Computed values

Compound & Symmetry & Functional & Remark & Result \\
\hline
orthorhombic Al$_{4}$InN$_{5}$ & Imm2 & r2SCAN & - & unit cell volume 225.9 Å³; number of formula units Z 2 \\
rhombohedral Hg$_{2}$MgTe$_{5}$Zn$_{2}$ & R3m & r2SCAN & - & unit cell volume (hexagonal axes) 968.8 Å³; number of atoms in the cell 30; volume per atom 32.29 Å³ \\
rhombohedral Ba$_{2}$BiO$_{6}$Os & R-3 & SOGGA & not the ground state & unit cell volume (hexagonal axes) 452.2 Å³; number of formula units Z 3 \\
CaSnS2 & P4/mmm & LDA & - & unit cell volume (Z = 1) 90.27 Å³ \\
orthorhombic BaMg$_{6}$Sr$_{5}$ & Cmmm & r2SCAN & - & unit cell volume 905.8 Å³; number of formula units Z 2; volume per atom 37.74 Å³ \\
orthorhombic BaLu$_{2}$O$_{5}$Zn & Immm & r2SCAN & - & unit cell volume 240.8 Å³; number of formula units Z 2; volume per atom 13.38 Å³ \\
trigonal Ge$_{4}$PdTi$_{7}$ & P-3m1 & PBEsol & - & unit cell volume 182.6 Å³; number of atoms in the cell 12; volume per atom 15.22 Å³ \\
CdCl2 & R-3m & MACE-MPA-0+D3(BJ) (machine-learned potential) & - & unit cell volume (hexagonal axes) 222.7 Å³; number of formula units Z 3 \\
SnWO5 & Pm & r2SCAN & - & unit cell volume (7 atoms) 94.56 Å³ \\
Pd10SeS & P-1 & HSE06 & - & unit cell volume (12 atoms) 180.8 Å³ \\
orthorhombic NO$_{2}$TiY & I2$_{1}$2$_{1}$2$_{1}$ & r2SCAN+D3(BJ) & - & unit cell volume (20 atoms) 227.3 Å³ \\
monoclinic KO$_{3}$Rb$_{5}$ & P2/m & r2SCAN+rVV10 & - & unit cell volume 438.5 Å³; number of formula units Z 2 \\
fluorite CdF$_{2}$ & Fm-3m & PBE+D3(BJ) & - & unit cell volume (12 atoms) 162.1 Å³; volume per atom 13.51 Å³ \\
monoclinic AlAs$_{2}$B$_{2}$GaP$_{2}$ & Pm & PET-OMat-S (machine-learned potential) & - & unit cell volume (8 atoms) 138.7 Å³ \\
Ta2VO6 & P42/mnm & HSE06 & - & unit cell volume 208.3 Å³; number of atoms in the cell 18; volume per atom 11.57 Å³ \\
rhombohedral IrMg$_{2}$NiO$_{6}$ & R3 & r2SCAN & - & unit cell volume (hexagonal axes) 303.0 Å³; number of formula units Z 3 \\
monoclinic PdSi$_{3}$Y & P2/m & r2SCAN & - & unit cell volume 178.3 Å³; number of formula units Z 2 \\
triclinic CuF$_{6}$FeRb & P1 & r2SCAN+rVV10 & - & unit cell volume (Z = 2) 270.7 Å³ \\
tetragonal BCaNPd & P4/nmm & r2SCAN & - & unit cell volume 108.0 Å³; number of formula units Z 2 \\
monoclinic NaNbO$_{6}$PbTc & Cm & HSE06 & - & unit cell volume (Z = 2) 245.0 Å³ \\
Pd3P & Pnma & PBEsol & - & unit cell volume (16 atoms) 229.0 Å³; volume per atom 14.31 Å³ \\
monoclinic Al$_{4}$C$_{3}$LaN & Cm & r2SCAN & - & unit cell volume (Z = 2) 224.5 Å³ \\
rock-salt PbTe & Fm-3m & PBEsol & - & unit cell volume (8 atoms) 265.8 Å³ \\
rock salt HfN & - & r2SCAN+SOC & - & unit cell volume (Z = 4) 92.55 Å³; volume per atom 11.57 Å³ \\
cubic AuK & Fm-3m & HSE06 & - & unit cell volume (Z = 4) 319.9 Å³ \\
trigonal F$_{2}$Hg & P-3m1 & r2SCAN+D4 & - & unit cell volume (3 atoms) 43.53 Å³ \\
tetragonal Au$_{2}$Mg$_{2}$Y & I4/mmm & optB88-vdW & - & unit cell volume (Z = 2) 214.7 Å³; volume per atom 21.47 Å³ \\
tetragonal GaLi$_{5}$O$_{4}$ & P-42m & r2SCANh & - & unit cell volume 89.70 Å³; number of atoms in the cell 10 \\
rhombohedral O$_{3}$Sc$_{2}$ & R-3 & PBE & - & unit cell volume (hexagonal axes) 376.7 Å³; number of atoms in the cell 30; volume per atom 12.56 Å³ \\
orthorhombic CaSnTe$_{2}$ & Cmcm & HSE06+D3 & - & unit cell volume (Z = 4) 481.9 Å³ \\
fcc Ta & - & PBEsol & - & unit cell volume (4 atoms) 72.86 Å³ \\
In4Al3As2Sb5 & R3m & PET-OMat-S (machine-learned potential) & - & unit cell volume (hexagonal axes, 42 atoms) 1334 Å³ \\